crystal & symmetry & system & theory & remark & result \\
\hline
orthorhombic Mg2Sn3Y & Cmmm & - & r2SCAN meta-GGA & - & N(EF) including spin-orbit coupling 0.40 per eV per atom \\
film of orthorhombic SrH2(100) on cubic ZnS(110) & - & - & r2SCAN+rVV10 with HSE06 band edges & - & valence band discontinuity ΔEv (positive if higher in SrH2) -0.658 eV; conduction band discontinuity ΔEc (positive if higher in SrH2) 0.149 eV \\
Fe2Pd8In & C2/m & - & r2SCAN meta-GGA & - & stiffness coefficient c46 2.5 GPa \\
GeSnS2Se2 & Cm & - & r2SCAN+D3(BJ) & - & mass density 4.969 g cm⁻³; average distance from each atom to its closest neighbor 2.497 Å; a-axis lattice constant 13.64 Å; lattice parameter b 3.631 Å; c 6.280 Å; β (conventional cell) 117.3 deg \\
triclinic sodium orthoplumbate & P-1 & at T = 300 K & r2SCAN meta-GGA & - & cutoff frequency for 50% of the phonon heat transport 39 cm⁻¹; cutoff frequency for 90% of the phonon heat transport 145 cm⁻¹ \\
cubic O12SrW4 & Im-3m & - & r2SCAN+rVV10 & - & mass density 7.46 g cm⁻³; E_compound − E_competing phases 10 meV atom⁻¹; crystal binding energy relative to isolated atoms 6.59 eV per atom; D(EF) 0.16 per eV per atom \\
tetragonal Ag2GaGeSr & I4mm & - & DFT (PBEsol) & without LO-TO splitting & highest phonon wavenumber at q = 0 (without LO–TO splitting) 209 cm⁻¹ \\
film of cubic AlP(110) on tetragonal AgAlS2(101) & - & - & r2SCAN+rVV10 with HSE06 band edges & - & valence band discontinuity ΔEv (positive if higher in AlP) 0.451 eV; conduction band discontinuity ΔEc (positive if higher in AlP) -0.475 eV \\
orthorhombic GePb4Sn3 & Cmm2 & +3.6% uniaxial strain parallel to [001] & DFT-LDA & - & lowest optical phonon frequency at Γ (imaginary shown as negative) 20.84 cm⁻¹ \\
triclinic C10H30N4NiO6 & P-1 & - & r2SCAN+rVV10 & - & E_VBM − E_VBM(opposite spin) 0.85 eV; opposite-spin CBM relative to the overall CBM 0.68 eV \\
tetragonal Ge4TiYZr4 & P4/m & - & DFT (PBEsol) & - & DOS near EF (about ±0.2 eV) 0.918 states/eV per atom; G_VRH 75.20 GPa; aggregate Young's modulus Y (VRH) 187.2 GPa; elastic stiffness c11 230.9 GPa; elastic stiffness c12 64.23 GPa; elastic stiffness c13 82.55 GPa \\
orthorhombic Al3Au2HfNiZr2 & Amm2 & - & r2SCAN meta-GGA & - & modulus of the zirconium nuclear quadrupole coupling e²Qq/h 26.4 MHz; highest-frequency Zr NQR line 6.99 MHz; EFG Vzz (Ni) -1.93 ×10²¹ V/m²; nickel electric field gradient (EFG) asymmetry parameter 0.01; modulus of the nickel nuclear quadrupole coupling e²Qq/h 7.55 MHz; highest-frequency Ni NQR line 3.77 MHz \\
In4Br7 & R-3m & - & r2SCAN+rVV10 & - & band gap pressure coefficient -124 meV/GPa; computed hydrostatic deformation potential of the gap (dE_g/dlnV) 1.79 eV; hydrostatic bulk modulus 14.5 GPa \\
monoclinic Br6Ge2Zn & C2/c & - & r2SCAN+rVV10 & - & energy separation between the two highest valence bands 0.10 eV \\
trigonal C6N3Ta8(2-1-14) & P-31m & - & r2SCAN meta-GGA & - & E_vac − EF 3.53 eV \\
monoclinic Ba2Cu2O6Ru & Cm & - & r2SCAN+U & - & formation energy relative to the convex hull 94 meV atom⁻¹; mass density 6.38 g cm⁻³ \\
bcc Ta(110) with a CsCl-type PrHg(110) overlayer & - & - & r2SCAN+rVV10 & - & work of separation W_sep 2.82 J/m2; shortest interfacial contact distance 2.93 Å; contact potential difference Φ(PrHg) − Φ(Ta) -1.61 eV \\
orthorhombic RuYZn2 & Pnma & - & r2SCAN meta-GGA & - & volume-specific absorption cross-section σ_abs/V of a small sphere in H₂O (400–700 nm) 16 μm²/μm³; volume-specific absorption cross-section σ_abs/V of a small sphere in H₂O (700–1350 nm) 4.6 μm²/μm³ \\
NaCuZr2Se5 & Cmcm & - & r2SCAN shifted to the HSE06 gap & - & refractive index extrapolated to infinite wavelength 2.98; ε∞ 8.85; optical constant n at 589 nm 3.58; Δn(λ → ∞) 0.509; double refraction for 589 nm light 1.166; direct absorption edge (α = 1 μm⁻¹) 1.45 eV \\
SrScPd2 & P4/mmm & - & r2SCAN meta-GGA & - & plasma frequency 4.99 eV; rms electron group velocity at EF 5.92 ×10⁵ m/s; resistivity–mean free path product (ρλ) 12.7 ×10⁻¹⁶ Ω m²; lowest Drude plasma frequency 4.91 eV; Drude plasma energy (maximum over directions) 5.02 eV; product of resistivity and electron mean free path along the most favourable axis 12.4 ×10⁻¹⁶ Ω m² \\
Y2Si & Pnma & - & r2SCAN meta-GGA & - & resistivity × MFP, worst axis 89.8 ×10⁻¹⁶ Ω m²; current spin polarization 28 % \\
monoclinic Fe4La3O12Y & Pm & - & r2SCAN+U and HSE06 & - & frequency of the most intense IR-active phonon 267 cm⁻¹; integrated molar absorption coefficient of the strongest IR band 2474 km/mol; sum of IR intensities 21730 km/mol; largest ωLO among the polar modes 663 cm⁻¹ \\
tetragonal Cl2Cu2O5Te2 & P-4 & - & r2SCAN meta-GGA & - & magnetic moment per atom 0.00 Bohr magnetons per atom \\
tetragonal Pd2Ti & I4/mmm & - & r2SCAN meta-GGA & elastically unstable & stiffness coefficient c11 170 GPa; stiffness coefficient c12 222 GPa; stiffness coefficient c13 143 GPa; stiffness coefficient c33 240 GPa; stiffness coefficient c44 73.1 GPa; stiffness coefficient c66 101 GPa \\
trigonal Bi4Mg5Sr & P-3m1 & - & r2SCAN+rVV10 & without LO-TO splitting & highest phonon wavenumber at q = 0 (without LO–TO splitting) 239 cm⁻¹ \\
tetragonal BiSc2 & I4/mmm & - & r2SCAN meta-GGA & - & imaginary dielectric function ε2 (interband only) at 0.5 eV 29; imaginary dielectric function ε2 (interband only) at 0.75 eV 18; imaginary dielectric function ε2 (interband only) at 1 eV 14; imaginary dielectric function ε2 (interband only) at 1.25 eV 13; imaginary dielectric function ε2 (interband only) at 1.5 eV 12; imaginary dielectric function ε2 (interband only) at 2 eV 8.9 \\
monoclinic Ba2H7Re & Cm & +1.6% biaxial strain parallel to (001) & DFT (PBEsol) & - & lowest optical phonon frequency at Γ (imaginary shown as negative) -66.03 cm⁻¹; average high-frequency dielectric constant 4.689; static refractive index n(0) averaged over directions 2.165 \\
rhombohedral Mg4O3Te5 & R3 & - & PET-OMAD-S (machine-learned potential) & - & V/N 19.6 Å³/atom \\
tetragonal AsCrMn & P4/nmm & - & r2SCAN meta-GGA & - & EFG Vzz (Cr) -1.81 ×10²¹ V/m²; chromium electric field gradient (EFG) asymmetry parameter 0.83; modulus of the chromium nuclear quadrupole coupling e²Qq/h 6.58 MHz; highest-frequency Cr NQR line 3.64 MHz; EFG Vzz (Mn) -3.51 ×10²¹ V/m²; manganese electric field gradient (EFG) asymmetry parameter 0.34 \\
monoclinic AsBBiNa3O7 & P21/m & - & r2SCAN meta-GGA & - & average Bader charge of Na 0.89 e; average Bader charge of Bi 1.98 e; average Bader charge of B 2.39 e; average Bader charge of As 2.78 e; average Bader charge of O -1.40 e \\
hexagonal BBaF2GaO3 & P63/m & - & r2SCAN meta-GGA & - & Δa/a0 in percent at a ΔV/V0 of 1% 0.19; percentage change in lattice constant c for a volume change of 1% 0.62 \\
orthorhombic AuLaY & Amm2 & - & r2SCAN meta-GGA & - & mean interband ε″ (800–2500 nm) 36 \\